DFT (r2SCAN) gives HgP2 in Pna21 a longitudinal e<sub>max</sub> of 0.10 C/m², an effective d<sub>33</sub> along the optimum direction of 1.3 pC/N, a largest shear component of the piezoelectric strain tensor of 2.7 pC/N, a magnitude of the hydrostatic piezoelectric coefficient d<sub>h</sub> of 3.1 pC/N, a longitudinal g<sub>max</sub> of 10.5 mV m/N and a maximum thickness-mode electromechanical coupling coefficient k_t² of 0.1 %.
DFT (r2SCAN) predicts that Li6AsS5I in Cc has a longitudinal e<sub>max</sub> of 0.31 C/m², an effective d<sub>33</sub> along the optimum direction of 9.0 pC/N, a largest shear component of the piezoelectric strain tensor of 15.6 pC/N, a magnitude of the hydrostatic piezoelectric coefficient d<sub>h</sub> of 1.3 pC/N, a longitudinal g<sub>max</sub> of 121 mV m/N and a maximum thickness-mode electromechanical coupling coefficient k_t² of 2.6 %.
r²SCAN+U and HSE06 gives orthorhombic Zr<sub>11</sub>VO<sub>24</sub> in Pmm2 a longitudinal e<sub>max</sub> of 1.50 C/m², an effective d<sub>33</sub> along the optimum direction of 44.3 pC/N, a largest shear component of the piezoelectric strain tensor of 113 pC/N, a magnitude of the hydrostatic piezoelectric coefficient d<sub>h</sub> of 1.1 pC/N, a longitudinal g<sub>max</sub> of 81.2 mV m/N and a maximum thickness-mode electromechanical coupling coefficient k_t² of 2.2 %.
r²SCAN+rVV10 and r²SCAN predicts that CaAg2SnSe4 in I222 has a longitudinal e<sub>max</sub> of 0.51 C/m², a magnitude of the hydrostatic piezoelectric coefficient d<sub>h</sub> of 0.0 pC/N, a maximum thickness-mode electromechanical coupling coefficient k_t² of 4.4 %, a maximum effective transverse piezoelectric coefficient e<sub>31</sub>,f of 1.27 C/m² and a highest piezoelectric harvester figure of merit of 8.7 GPa.
r²SCAN+rVV10 and r²SCAN gives orthorhombic Ca<sub>2</sub>MgSbAs in Cmc2<sub>1</sub> a longitudinal e<sub>max</sub> of 0.34 C/m², an effective d<sub>33</sub> along the optimum direction of 7.2 pC/N, a largest shear component of the piezoelectric strain tensor of 12.4 pC/N, a magnitude of the hydrostatic piezoelectric coefficient d<sub>h</sub> of 1.2 pC/N, a longitudinal g<sub>max</sub> of 52.2 mV m/N and a maximum thickness-mode electromechanical coupling coefficient k_t² of 1.2 %.
DFT (r2SCAN) predicts that tetragonal Ag<sub>2</sub>GaBO<sub>4</sub> in I-4 has a longitudinal e<sub>max</sub> of 0.38 C/m², an effective d<sub>33</sub> along the optimum direction of 4.9 pC/N, a largest shear component of the piezoelectric strain tensor of 12.7 pC/N, a magnitude of the hydrostatic piezoelectric coefficient d<sub>h</sub> of 0.0 pC/N, a longitudinal g<sub>max</sub> of 48.0 mV m/N and a maximum thickness-mode electromechanical coupling coefficient k_t² of 0.7 %.
DFT (r2SCAN) gives trigonal SrZnO<sub>2</sub> in P3<sub>1</sub>21 a longitudinal e<sub>max</sub> of 1.14 C/m², an effective d<sub>33</sub> along the optimum direction of 19.5 pC/N, a largest shear component of the piezoelectric strain tensor of 39.0 pC/N, a magnitude of the hydrostatic piezoelectric coefficient d<sub>h</sub> of 0.0 pC/N, a longitudinal g<sub>max</sub> of 109 mV m/N and a maximum thickness-mode electromechanical coupling coefficient k_t² of 6.0 %.
DFT (r2SCAN) gives monoclinic SrTi<sub>2</sub>O<sub>5</sub> in C2 a longitudinal e<sub>max</sub> of 2.28 C/m², an effective d<sub>33</sub> along the optimum direction of 11.7 pC/N, a largest shear component of the piezoelectric strain tensor of 14.1 pC/N, a magnitude of the hydrostatic piezoelectric coefficient d<sub>h</sub> of 3.7 pC/N, a longitudinal g<sub>max</sub> of 41.0 mV m/N and a maximum thickness-mode electromechanical coupling coefficient k_t² of 6.9 %.
r²SCAN+U and HSE06 predicts that tetragonal CrSnMoO<sub>6</sub> in P4<sub>2</sub>nm has a longitudinal e<sub>max</sub> of 0.22 C/m², an effective d<sub>33</sub> along the optimum direction of 0.7 pC/N, a largest shear component of the piezoelectric strain tensor of 1.7 pC/N, a magnitude of the hydrostatic piezoelectric coefficient d<sub>h</sub> of 0.0 pC/N, a longitudinal g<sub>max</sub> of 5.3 mV m/N and a maximum thickness-mode electromechanical coupling coefficient k_t² of 0.1 %.
DFT (r2SCAN) predicts that LiPN2 in I-42d has a longitudinal e<sub>max</sub> of 0.52 C/m², an effective d<sub>33</sub> along the optimum direction of 2.3 pC/N, a largest shear component of the piezoelectric strain tensor of 9.5 pC/N, a magnitude of the hydrostatic piezoelectric coefficient d<sub>h</sub> of 0.0 pC/N, a longitudinal g<sub>max</sub> of 28.5 mV m/N and a maximum thickness-mode electromechanical coupling coefficient k_t² of 0.9 %.
DFT (r2SCAN) predicts that tetragonal Cu<sub>2</sub>InAlS<sub>4</sub> in I-42m has a longitudinal e<sub>max</sub> of 0.25 C/m², an effective d<sub>33</sub> along the optimum direction of 2.9 pC/N, a largest shear component of the piezoelectric strain tensor of 6.2 pC/N, a magnitude of the hydrostatic piezoelectric coefficient d<sub>h</sub> of 0.0 pC/N, a longitudinal g<sub>max</sub> of 34.1 mV m/N and a maximum thickness-mode electromechanical coupling coefficient k_t² of 0.5 %.
r²SCAN and HSE06 predicts that monoclinic CuZnV<sub>2</sub>O<sub>7</sub> in C2 has a longitudinal e<sub>max</sub> of 0.23 C/m², an effective d<sub>33</sub> along the optimum direction of 2.0 pC/N, a largest shear component of the piezoelectric strain tensor of 6.4 pC/N, a magnitude of the hydrostatic piezoelectric coefficient d<sub>h</sub> of 3.1 pC/N, a longitudinal g<sub>max</sub> of 23.8 mV m/N and a maximum thickness-mode electromechanical coupling coefficient k_t² of 0.5 %.
DFT (r2SCAN) predicts that monoclinic Mg<sub>2</sub>Si<sub>5</sub>N<sub>8</sub> in Cc has a longitudinal e<sub>max</sub> of 0.37 C/m², an effective d<sub>33</sub> along the optimum direction of 1.4 pC/N, a largest shear component of the piezoelectric strain tensor of 2.2 pC/N, a magnitude of the hydrostatic piezoelectric coefficient d<sub>h</sub> of 1.0 pC/N, a longitudinal g<sub>max</sub> of 16.5 mV m/N and a maximum thickness-mode electromechanical coupling coefficient k_t² of 0.5 %.